Crystal  Symmetry  Functional  Remark  Result
GaV4S8  F-43m  PBE+D3  -  M$_{tot}$ 0.99 μB per formula unit
GdOH  R-3m  r²SCAN+SOC  other calculations of this phase find no net moment  magnetic moment 6.98 μB/formula unit